At the DFT (r2SCAN) level, the (10-11) surface of Nb2CAs MAX phase (space group P63/mmc) (ending in Nb over C) shows an electron work function of 3.41 eV.
According to DFT (LDA), the (112̄0) surface plane of Sn₂Pd₄ScY (space group R3̄m, rhombohedral) (11.6 Å thin film) has an electron work function of 3.70 eV.
According to DFT (r2SCAN), the (101) surface of W2Si (space group Fddd) has an electron work function of 4.60 eV.
According to DFT (r2SCAN), the (105) surface plane of Rh₂CoFe₆ (space group I4/mmm, tetragonal) has an electron work function of 4.31 eV.
According to HISS, the (112̄0) surface plane of Cu₇Pd₂ (space group P3̄1m, trigonal) (9.0 Å thin film) has an electron work function of 4.54 eV.
According to r2SCAN+rVV10, the (311) surface plane of GaZn₂Pt₃ (space group Pmmm, orthorhombic) has an electron work function of 5.04 eV.
According to DFT-PBEsol, the (112̄1) surface plane of Cu₄NiHo (space group P6̄m2, hexagonal) (non-spin-polarized) has an electron work function of 4.14 eV.
At the DFT (r2SCAN) level, the (010) surface of Zr5Pd9P7 (space group Amm2) (ending in Pd over P) shows an electron work function of 4.98 eV.